Computed values

* LaCuGa2 (space group Cmcm): r2SCAN volume of the unit cell 325.6 Å³, number of atoms in the cell 16, volume per atom 20.35 Å³
* Zr2WSiO8 (space group R3m, no. 160): PBEsol unit cell volume (hexagonal axes) 934.4 Å³, number of atoms in the cell 36
* YAlN2 (space group Pm, no. 6): PBEsol cell volume V 140.9 Å³, number of formula units Z 3
* SrPbSe2 (space group P4/mmm, no. 123): r2SCAN-L conventional cell volume (Z = 1) 120.7 Å³
* AgCu2Au (space group P3m1): PET-OMAD-S (machine-learned potential) cell volume V (4 atoms) 57.43 Å³
* Zr2Fe12Si5 (space group C2): r2SCAN conventional cell volume (38 atoms) 484.9 Å³
* Mg2Zn2SeTe3 (space group P-4m2, no. 115): PET-OMat-S (machine-learned potential) cell volume (8 atoms) 242.6 Å³, volume per atom 30.33 Å³
* CO2 (space group Fm-3m): LDA cell volume V 83.76 Å³, number of atoms in the cell 12, volume per atom 6.980 Å³
* ordered Hf0.5Zr0.5 (space group P-6m2, no. 187): r2SCAN unit cell volume (2 atoms) 45.87 Å³
* indium monotelluride (InTe) (space group P-6m2, no. 187): SevenNet-0+D3(BJ) (machine-learned potential) unit cell volume 283.0 Å³, number of formula units Z 4, volume per atom 35.37 Å³
* BaY4Si5O17 (space group P2_1/m, no. 11): r2SCAN conventional cell volume 723.1 Å³, number of formula units Z 2
* CsInZr2O6 (space group C2/m, no. 12): r2SCAN+rVV10 volume of the conventional unit cell (40 atoms) 680.0 Å³
* MgRh2O6 (space group P-31m, no. 162): r2SCAN volume of the conventional unit cell 95.36 Å³, number of formula units Z 1
* InGa3AlP5 (space group R3m, no. 160): B3LYP volume of the conventional unit cell (hexagonal axes) 666.5 Å³, number of formula units Z 3
* Mg3Cu2Hg2P4 (space group P-3m1): PET-OMat-S (machine-learned potential) unit cell volume (Z = 1) 198.5 Å³
* MnP-type iridium monosilicide: PBEsol unit cell volume 112.2 Å³, number of atoms in the cell 8
* Sb3AlN3P (space group P3m1, no. 156): r2SCAN volume of the unit cell 166.5 Å³, number of atoms in the cell 8, volume per atom 20.81 Å³
* BaZn3V2O8(OH)2 (space group R-3m): r2SCAN unit cell volume (hexagonal axes, Z = 3) 639.9 Å³
* FeSi-type RuGe: PBEsol volume of the unit cell 112.6 Å³, number of formula units Z 4
* GeS (space group R-3m): rVV10 volume of the unit cell (hexagonal axes, 12 atoms) 272.3 Å³
* calcium thorium phosphate (CaTh(PO4)2) (space group P2_1, no. 4): r2SCAN cell volume V 290.4 Å³, number of atoms in the cell 24, volume per atom 12.10 Å³
* Ba5Mg6 (space group P-6m2): SCAN+rVV10 volume of the unit cell 434.1 Å³, number of atoms in the cell 11, volume per atom 39.46 Å³
* CaTm2Se4 (space group P2/m, no. 10): HSE06 volume of the unit cell (Z = 1) 193.7 Å³
* Sc3GaN4 (space group R-3m, no. 166): PET-OMat-S (machine-learned potential) volume of the unit cell (hexagonal axes) 266.4 Å³, number of formula units Z 3
* LiCo3Ni4Si14 (space group R3): r2SCAN unit cell volume (hexagonal axes, Z = 3) 813.8 Å³, volume per atom 12.33 Å³
* MnMoN2 (space group Pbcm, no. 57): r2SCAN unit cell volume (Z = 4) 160.6 Å³
* CsCl-type RuGa: TM conventional cell volume (2 atoms) 26.91 Å³
* Ba3Bi6GeSe13 (space group P2_1/m, no. 11): r2SCAN+rVV10 cell volume V 1351 Å³, number of formula units Z 2, volume per atom 29.37 Å³
* Hf4NbN5 (space group R-3m, no. 166): r2SCAN unit cell volume (hexagonal axes, 30 atoms) 343.2 Å³, volume per atom 11.44 Å³
* ZrPt4S7Se3 (space group P3m1): rev-vdW-DF2 unit cell volume (Z = 1) 294.5 Å³, volume per atom 19.63 Å³
* Pb3Sn2S3Se2 (space group R3m, no. 160): PET-MAD-S 1.6 (machine-learned potential) cell volume (hexagonal axes) 811.6 Å³, number of formula units Z 3, volume per atom 27.05 Å³
* Sc2MgNi (space group F-43m): r2SCAN volume of the unit cell (Z = 4) 288.0 Å³